Calculated properties

Q: What does r2SCAN meta-GGA give for a B_i^0 center in tetragonal Ca2PdZn7 (space group P-4m2, tetragonal) (30-atom host supercell)?
A: The largest shift of a host atom is 0.313 Å.

Q: What does r2SCAN meta-GGA give for a V_N^0 center (next to 1 B) in trigonal AlBN2 (space group P3m1, trigonal) (36-atom host supercell)?
A: The largest shift of a host atom is 0.164 Å.

Q: What does r2SCAN meta-GGA give for a V_S^0 center in tetragonal Ba3In2O4S2 (space group I4/mmm, tetragonal) (33-atom host supercell)?
A: The largest shift of a host atom is 0.341 Å.